DFT results

| formula | symmetry | system | method | remark | result | experimental value |
|---|---|---|---|---|---|---|
| Fe1 Rh2 Ru1 | No. 123 | - | r²SCAN | - | elastic constant C11 484 GPa; elastic constant C12 99.6 GPa; elastic constant C13 186 GPa; elastic constant C33 395 GPa; elastic constant C44 168 GPa; elastic constant C66 113 GPa | - |
| Ga2 Si1 Te1 | No. 122 | - | r2SCAN + SOC | The undoped crystal's own electrons and holes change the coefficient by 10 μV/K or more up to 10¹⁸ per cm³ at 900 K, and the second set's often at heavier doping and lower temperature too. Those values hang on the gap, and on giving electrons and holes the same relaxation time. r2SCAN usually makes a gap too narrow. HSE06 gives these bands a gap of 1.28 eV | intrinsic Seebeck coefficient at 600 K -125 μV K⁻¹; intrinsic Seebeck coefficient at 900 K -117 μV K⁻¹ | - |
| Fe1 O6 Sr2 Ti1 | No. 225 | - | HSE06 | - | maximum magnitude of the atomic-sphere moment μ(Fe) 3.56 μ_B | - |
| tantalum disulfide on a silicon (110) substrate | - | - | r2SCAN with HSE06 band edges | this method failed its lab check | electron injection barrier 0.04 eV; hole injection barrier 1.08 eV | - |
| Hf1 N5 Zr4 | No. 87 | - | a calculation of the electrons' pair interaction (RPA screening on LDA's bands, with Morel-Anderson retardation) | - | effective Coulomb repulsion μ* at a phonon energy scale of 25 meV 0.09 | - |
| Al2 As2 O7 Sr1 | No. 155 | at 300 kelvin | r²SCAN | - | a-axis lattice thermal conductivity 4.9 W/(m·K); lattice thermal conductivity along the b axis 4.9 W/(m·K); LTC along the c-axis 3.5 W/(m·K) | - |
| Ta3Ge5As | C2 | - | PBEsol | - | mean interatomic distance between germanium and its 10 nearest neighbouring atoms 2.780 Å; mean interatomic distance between arsenic and its 10 nearest neighbouring atoms 2.782 Å | - |
| K1 Nb4 O6 | No. 123 | - | r²SCAN | - | elastic constant C11 456 GPa; elastic constant C12 87.4 GPa; elastic constant C13 96.4 GPa; elastic constant C33 317 GPa; elastic constant C44 72.2 GPa; elastic constant C66 111 GPa | - |
| Y6NiSi2S14 | P3 | at 600 K | r²SCAN | - | phonon thermal conductivity (κph) 1.0 W/(m·K); isotope-pure lattice thermal conductivity (LTC) 1.0 W/(m·K); lattice thermal conductivity at a grain size of 100 nm 0.90 W/(m·K); lattice thermal diffusivity 0.53 mm²/s; constant-volume heat capacity 1.95 MJ/(m³ K); specific-heat-weighted anharmonic phonon linewidth in percent of frequency 4.4 | - |
| Mo1 S1 Se2 Te1 W1 | No. 156 | - | r2SCAN+rVV10 | - | DOS at the Fermi level 0.055 per eV per atom | - |
| Co2 Hf1 Sb2 Ti1 | No. 6 | - | r²SCAN | - | elastic constant C11 266 GPa; elastic constant C12 110 GPa; elastic constant C13 82.9 GPa; elastic constant C22 266 GPa; elastic constant C23 82.0 GPa; elastic constant C33 294 GPa | - |
| cadmoselite (cadmium selenide) | - | +2% strain applied along the [1-100] axis | HSE06 | - | calculated VBM–CBM gap 1.51 eV | unstrained CdSe (hexagonal, P63mc): band gap 1.75 eV (293 K) |